DFT results

According to PET-OMat-S (machine-learned potential), RbReCl6 (R-3) has a lowest optical phonon at the zone centre (negative if imaginary) of 27.19 cm⁻¹.
According to PBEsol+DMFT at 600 K with a fixed double counting, paramagnetic, Mn3Pd12Cd (P4/mmm) has a paramagnet's gap by DMFT of 0.0 eV, a largest instantaneous local moment along one axis by DMFT of 4.20 μB and a lasting local moment by DMFT of 4.12 μB.
At the revPBE level, hauerite (MnS2) (Pa-3) shows a calculated least direct gap of 0.72 eV.
According to r2SCAN, hexagonal La2O2Te (P6_3/mmc, hexagonal) has a gap slope with pressure of 6.1 meV/GPa, a calculated gap slope with log volume of -0.53 eV, a calculated least direct gap slope with log volume of -0.53 eV and a hydrostatic bulk modulus of 85.8 GPa.
According to r2SCAN, monoclinic Sr2UHfP4 (P2/m, monoclinic) has a magnetisation of 0.11 T and a spin polarisation at Fermi level of 60 %.
According to r2SCAN, triclinic FeAl2Se3S (P1, triclinic) (at 600 K) has a lattice thermal conductivity (a) of 3.0 W/(m K), a lattice thermal conductivity (b) of 3.1 W/(m K) and a lattice thermal conductivity (c) of 3.5 W/(m K).
At the r²SCAN shifted to the HSE06 gap+SOC level, rhombohedral NaLiPb2Cl6 (R3, rhombohedral) shows a refractive index at long wavelengths of 1.95, an electronic permittivity of 3.82, a refractive index at 589 nm of 2.02, a birefringence at long wavelengths of 0.036, a birefringence at 589 nm of 0.042 and a Abbe number of 19.
At the r2SCAN level, monoclinic Ru2MoAl7Co (Cm, monoclinic) shows a bulk modulus of 160 GPa.